Calculated properties

Within r2SCAN meta-GGA, zinc-blende AlP in F-43m is found to have a unit cell volume (8 atoms) of 164.4 Å³ and a volume per atom of 20.55 Å³.